First-principles data

tetragonal Cr1 Ni9 Zr2 (P4/mmm) / DFT (r2SCAN) / bare plasma frequency ω_pl: 2.67 eV / rms electron group velocity at E_F: 2.07 ×10⁵ m/s / resistivity–mean free path product (ρλ): 23.5 ×10⁻¹⁶ Ω m² / ħω_p,min: 2.17 eV / ħω_p (max): 2.89 eV / best-axis ρλ: 19.1 ×10⁻¹⁶ Ω m²
tetragonal Ni3 Pt1 Si4 U2 (P4̄m2) / DFT (r2SCAN) / bare plasma frequency ω_pl: 2.15 eV / rms electron group velocity at E_F: 1.99 ×10⁵ m/s / resistivity–mean free path product (ρλ): 23.2 ×10⁻¹⁶ Ω m² / ħω_p,min: 1.55 eV / ħω_p (max): 2.40 eV / best-axis ρλ: 19.8 ×10⁻¹⁶ Ω m²